Within r²SCAN, ZnPtPd6 (space group #225) is found to have a C11 of 232 GPa, a C12 of 173 GPa and a C44 of 78.0 GPa.

ordered Ba0.5Sr1.5Ir (space group #12) was studied in r2SCAN+rVV10, where its C11 equals 38.9 GPa, its C12 equals 11.1 GPa, its C13 equals 8.0 GPa, its C22 equals 91.2 GPa, its C23 equals 16.1 GPa and its C33 equals 40.3 GPa.

AlZn2Nb (space group #123) was studied in r²SCAN, where its C11 equals 254 GPa, its C12 equals 79.6 GPa, its C13 equals 81.7 GPa, its C33 equals 242 GPa, its C44 equals 103 GPa and its C66 equals 91.2 GPa.

Within r²SCAN, PtPd3B (space group #71) is found to have a C44 of 46.2 GPa, a C55 of 37.4 GPa and a C66 of 54.6 GPa.

Cu2ZnSiS4 (space group Pc) was studied in r²SCAN, where its C11 equals 176 GPa, its C12 equals 51.3 GPa, its C13 equals 49.1 GPa, its C22 equals 139 GPa, its C23 equals 64.7 GPa and its C33 equals 133 GPa.

Within r²SCAN, MgNa2Si5O12 pyroxene is found to have a C44 of 93.1 GPa, a C55 of 74.6 GPa, a C66 of 69.5 GPa, a C15 of -33.3 GPa, a C25 of -7.5 GPa and a C35 of -2.8 GPa.

Within r2SCAN+rVV10, Hg2MgTe3 (space group #9) is found to have a C44 of 11.2 GPa, a C55 of 11.3 GPa, a C66 of 15.1 GPa, a C15 of 5.2 GPa, a C25 of -5.5 GPa and a C35 of -0.3 GPa.

Pt2Sr2Ge (space group #43) was studied in r²SCAN, where its C44 equals 23.9 GPa, its C55 equals 34.1 GPa and its C66 equals 32.2 GPa.

Within r2SCAN+rVV10, ZnSn2As3 (space group Cc) (remark: elastically unstable) is found to have a C11 of 73.7 GPa, a C12 of 30.7 GPa, a C13 of 35.2 GPa, a C22 of 76.1 GPa, a C23 of 40.1 GPa and a C33 of 97.4 GPa.

MgCrO4·5H2O (space group #2) was studied in r2SCAN+rVV10, where its C44 equals 15.8 GPa, its C55 equals 23.1 GPa, its C66 equals 21.6 GPa, its C14 equals -0.2 GPa, its C15 equals -0.9 GPa and its C16 equals 1.8 GPa.

Within r²SCAN, SnPt2Sc (space group #63) is found to have a C44 of 73.4 GPa, a C55 of 49.5 GPa and a C66 of 51.6 GPa.

Within r2SCAN+U, SrCr2P4O14 (space group #2) is found to have a C45 of -17.8 GPa, a C46 of -7.1 GPa and a C56 of 10.5 GPa.

C16H22N10O10 (space group #2) was studied in r2SCAN+rVV10, where its C45 equals 1.2 GPa, its C46 equals 1.7 GPa and its C56 equals -0.4 GPa.

Within r2SCAN+U, SrMnP2O8 (space group #12) is found to have a C44 of 61.2 GPa, a C55 of 49.6 GPa, a C66 of 63.0 GPa, a C15 of -20.0 GPa, a C25 of -20.6 GPa and a C35 of -14.8 GPa.

Within r²SCAN, Pt4Ca3As4 (space group #47) is found to have a C11 of 116 GPa, a C12 of 48.4 GPa, a C13 of 65.1 GPa, a C22 of 187 GPa, a C23 of 104 GPa and a C33 of 215 GPa.

Ba4Te3F2 (space group #12) was studied in r2SCAN+rVV10, where its C11 equals 44.2 GPa, its C12 equals 28.4 GPa, its C13 equals 27.6 GPa, its C22 equals 64.0 GPa, its C23 equals 16.5 GPa and its C33 equals 71.1 GPa.

Within r²SCAN, In2Ni6C (space group #123) is found to have a C11 of 287 GPa, a C12 of 126 GPa, a C13 of 143 GPa, a C33 of 211 GPa, a C44 of 72.9 GPa and a C66 of 64.1 GPa.

Within r²SCAN, RuNiMg2Ge2 (space group #72) is found to have a C44 of 32.8 GPa, a C55 of 64.4 GPa and a C66 of 34.2 GPa.

Within r²SCAN, SnZnCu2Se3S (space group #1) is found to have a C24 of 0.1 GPa, a C25 of 0.2 GPa, a C26 of -0.5 GPa, a C34 of 0.1 GPa, a C35 of 0.7 GPa and a C36 of -0.3 GPa.

GaMnAg2S4 (space group #82) was studied in r²SCAN, where its C11 equals 76.6 GPa, its C12 equals 63.2 GPa, its C13 equals 58.5 GPa, its C33 equals 75.7 GPa, its C44 equals 18.6 GPa and its C66 equals 23.3 GPa.

C12H12BN8Tl (space group #2) was studied in r2SCAN+rVV10, where its C44 equals 5.8 GPa, its C55 equals 8.0 GPa, its C66 equals 6.4 GPa, its C14 equals 0.9 GPa, its C15 equals -0.8 GPa and its C16 equals -0.4 GPa.

ordered Mg0.2Cd0.8S (space group #160) was studied in r2SCAN+rVV10 and r2SCAN, where its C11 equals 90.7 GPa, its C12 equals 50.9 GPa, its C13 equals 45.6 GPa, its C33 equals 97.4 GPa, its C44 equals 14.3 GPa and its C14 equals -7.8 GPa.

Within r²SCAN, LaYSi3 (space group Cmcm) is found to have a C11 of 149 GPa, a C12 of 46.5 GPa, a C13 of 66.1 GPa, a C22 of 183 GPa, a C23 of 46.8 GPa and a C33 of 165 GPa.

Within r²SCAN, Co2BaGe2 (space group #70) is found to have a C44 of 31.4 GPa, a C55 of 49.3 GPa and a C66 of 24.5 GPa.